First-principles data

At the MACE-MPA-0 (machine-learned potential) level, a neutral In-on-Al antisite defect (In$_\text{Al}$) in monoclinic AlIn$_{2}$P$_{2}$As (Cm, No. 8) (36-atom cell, from the pure elements) shows a defect formation energy of 0.75 eV.